First-principles data

TiNbO4 (I-4m2), +2% uniaxial strain along [001], other dimensions held / HSE06 / largest on-site spin moment: 0.601 μ_B
AgGa4Al5 (#12) / r²SCAN / 3p orbital population per Al atom (occupied states): 2.0 / band center ε_3p − E_F of occupied Al states: -4.67 eV